First-principles data

## LiSn2I5 [C2], +2% uniaxial strain along [100]
r²SCAN results
one-third of the trace of the high-frequency dielectric tensor: 6.749
direction-averaged n(0): 2.598

## RbAsCl2F2 [C2]
GGA-PBEsol results
one-third of the trace of the high-frequency dielectric tensor: 2.467
direction-averaged n(0): 1.571

## CsMgH3 [R-3m]
GGA-PBEsol results
one-third of the trace of the high-frequency dielectric tensor: 3.856
direction-averaged n(0): 1.964
optical anisotropy Δn (ne − no): 0.008

## Rb2KCu3Cl6 [C2/m]
GGA-PBEsol results
one-third of the trace of the high-frequency dielectric tensor: 2.264
direction-averaged n(0): 1.505

## CsPbInCl6 [P312]
r²SCAN results
one-third of the trace of the high-frequency dielectric tensor: 2.691
direction-averaged n(0): 1.640
optical anisotropy Δn (ne − no): -0.141

## Cu3In2AlO6 [C2/m]
GGA-PBEsol results
remark: doubtful
one-third of the trace of the high-frequency dielectric tensor: 5.596
orientation-averaged phonon thermal conductivity at 300 K: 15.60 W m⁻¹ K⁻¹
isotropic average of the lattice thermal conductivity tensor at 300 K in the absence of isotopic disorder: 15.74 W m⁻¹ K⁻¹
direction-averaged n(0): 2.366

## FrKGaAgCl6 [F-43m]
GGA-PBEsol results
remark: doubtful
one-third of the trace of the high-frequency dielectric tensor: 4.135
direction-averaged n(0): 2.034

## HgZnSe2 [I-42d]
HLE16 results
remark: doubtful
one-third of the trace of the high-frequency dielectric tensor: 6.741
direction-averaged n(0): 2.596